First-principles data

r2SCAN predicts that FeI4 (space group I-42m) (remark: another spin order may be lower) has a net moment per formula unit of 4.01 μB. r2SCAN gives V-phase Nb4Ni4Si7 a magnetic moment of 0.00 μB per formula unit. BLYP predicts that PdCoNi2 (space group F-43m) (remark: another spin order may be lower) has a total spin moment per formula unit of 3.40 μB. r2SCAN gives Ca3Cu2Zn2Sb4 (space group P-3m1) a total magnetic moment per formula unit of 0.00 μB. PBEsol gives AuNiCo6In4 (space group P3m1) (remark: another spin order may be lower) a total spin moment per formula unit of 7.42 μB. r2SCAN gives CrFe2S4 (space group P-1) (remark: another spin order may be lower) a magnetic moment of 2.48 μB per formula unit. r2SCAN predicts that Co3Al4 (space group Ia-3d) (remark: the magnetic order is undecided) has a magnetic moment of 0.00 μB per formula unit. PBEsol gives Nb2CrMn3Ru6 (space group C2/m) (remark: another spin order may be lower) a magnetic moment of 12.58 μB/formula unit. r2SCAN+rVV10 predicts that Sc33As8S32 (space group C2/m) has a total spin moment per formula unit of 0.00 μB. r2SCAN gives SiO2 (space group Fd-3m) a magnetic moment per formula unit of 0.00 μB. HISS predicts that SmAs2O4Br (space group P4/mmm) (remark: another spin order may be lower) has a total spin moment per formula unit of 5.00 μB. LDA predicts that full-Heusler TiCo2Sn has a total spin moment of 1.76 μB per formula unit.